Calculated properties

## Ba2Au4In3Ge in No. 115
DFT (r2SCAN) results
σ_abs/V for a small spherical nanoparticle in water at λ = 400–700 nm: 26 μm²/μm³
σ_abs/V for a small spherical nanoparticle in water at λ = 700–1350 nm: 4.6 μm²/μm³

## MgCr4S8 in R-3m, Fe substituting for Cr (site 2 of 2), 1 in 8
hybrid DFT (HSE06) results
substitution energy E_sub: 0.93 eV

## LaTiZrScOx glass (La:Ti:Zr:Sc = 49:23:16:12)
r2SCAN+rVV10 results
remark: a learned potential made the glass
vibrational specific heat (harmonic, T = 500 K): 0.486 J/(g K)
vibrational specific heat (harmonic, T = 600 K): 0.499 J/(g K)

## CaBrCl in No. 11
r2SCAN+rVV10 results
hole DOS effective mass: 1.9 m0
VB effective density of states at room temperature: 6.3e+19 cm^-3
energy separation between the two highest valence bands: 0.30 eV

## FeIn2TiO6 in P1
r2SCAN+U results
3d orbital population per Ti atom (occupied states): 1.9
Ti 3d-band center vs. VBM (occupied states): -4.70 eV
2p orbital population per O atom (occupied states): 5.0
O 2p-band center vs. VBM (occupied states): -3.92 eV

## RhTi3Se6 in No. 148
DFT (r2SCAN) results
bulk modulus K: 73 GPa

## AgBIF4 in C2/m
r2SCAN+rVV10 results
CBM effective mass: 0.36 m0

## Li5Pt2H9 in No. 140
r2SCAN shifted to the HSE06 gap results
calculated E_onset − Eg: 2.51 eV
direct absorption edge (α = 10 μm⁻¹): 3.55 eV
direct absorption coefficient at 589 nm: 0.036 per μm
ideal solar cell efficiency for a 0.5 μm thick absorber with direct absorption only: 0.7 %

## RhVSe4 in Cm
r2SCAN+rVV10 results
solar absorptivity of the opaque material: 57 %
daylight transmission at 10 nm thickness: 26 %
width of the energy range where the principal components of Re ε differ in sign: 0.00 eV
interband ε2 averaged over 800–2500 nm: 12

## TlCeI4 in C2/m
hybrid DFT (HSE06) results
calculated E_gap: 2.63 eV

## Ca3HfPt4 in P4/mmm
DFT (r2SCAN) results
plasma frequency: 4.37 eV
square root of the mean-square Fermi velocity: 6.12 ×10⁵ m/s
ρ0λ product: 17.4 ×10⁻¹⁶ Ω m²
lowest plasma frequency ωp: 3.27 eV
ωp,max: 4.82 eV
resistivity × MFP along the best axis: 15.2 ×10⁻¹⁶ Ω m²

## BaRhPtGe2 in No. 119
DFT (r2SCAN) results
density of states at the Fermi energy including spin-orbit interaction: 0.43 per eV per atom

## LaPdO3 in Pnma
isotropic Eliashberg theory in r2SCAN results
isotropic Eliashberg Tc (r2SCAN, SOC-corrected where applicable): 9.0 K

## BaMg3(CO3)4 in No. 155, vacant Ba site (VBa)
r2SCAN with HSE06 band edges results
remark: further charges may be stable
PL band width W(300 K) for electron capture by the -1 state: 0.89 eV

## Y2Pd4AlSi3 in No. 115
DFT (r2SCAN) results
⟨q_Bader⟩(Y): 1.78 e
⟨q_Bader⟩(Pd): -1.42 e
⟨q_Bader⟩(Al): 1.73 e
⟨q_Bader⟩(Si): 0.13 e

## Zn3In2Te6 in No. 146
r2SCAN and r2SCAN+rVV10 results
static dielectric constant ε0: 11.4